Computed values

DFT-LDA run on AgAsF4 [P4/mmm] finished: unit-cell volume (6 atoms) = 74.14 Å³
DFT (r2SCAN) run on Hg2NbCl7 [Cc] finished: unit-cell volume = 1134 Å³, number of atoms in the cell = 40
hybrid DFT (HSE06) run on Nb7Ti [I4/mmm] finished: unit-cell volume (16 atoms) = 284.0 Å³
SevenNet-0 (machine-learned potential) run on germanium [I4/mmm] finished: unit-cell volume (8 atoms) = 201.3 Å³
DFT (PBEsol) run on CsNaNb2O6 [P4/mmm] finished: unit-cell volume = 130.1 Å³, number of formula units Z = 1
DFT (r2SCAN) run on niobium oxyphosphate [Pna2_1] finished: unit-cell volume = 907.2 Å³, number of atoms in the cell = 56, volume per atom = 16.20 Å³
DFT (PBEsol) run on SrLa2Sn3O9 [P-3m1] finished: unit-cell volume (15 atoms) = 216.7 Å³
DFT (r2SCAN) run on LiNi3H4 [I4/mmm] finished: unit-cell volume = 99.84 Å³, number of formula units Z = 2
DFT-LDA run on InB3N3P [Pmm2] finished: unit-cell volume (8 atoms) = 95.08 Å³
r²SCAN+rVV10 run on Zr5Ga2C3 [R-3m] finished: unit-cell volume (hexagonal axes) = 483.9 Å³, number of atoms in the cell = 30, volume per atom = 16.13 Å³
SevenNet-0 (machine-learned potential) run on In2GaPAs2 [P3m1] finished: unit-cell volume (6 atoms) = 159.5 Å³, volume per atom = 26.58 Å³
DFT (r2SCAN) run on MnPdPtZn [I-4m2] finished: unit-cell volume (8 atoms) = 115.0 Å³, volume per atom = 14.38 Å³
DFT (r2SCAN) run on Li6BeI8 [Fm-3m] finished: unit-cell volume (60 atoms) = 1688 Å³
DFT (r2SCAN) run on Ni8BAs2 [C2/m] finished: unit-cell volume = 236.9 Å³, number of atoms in the cell = 22
optB86b-vdW run on Ti2NS2I [P2_1/m] finished: unit-cell volume = 247.7 Å³, number of atoms in the cell = 12
r²SCAN+U run on cubic perovskite potassium manganese fluoride [Pm-3m] finished: unit-cell volume = 73.90 Å³, number of formula units Z = 1, volume per atom = 14.78 Å³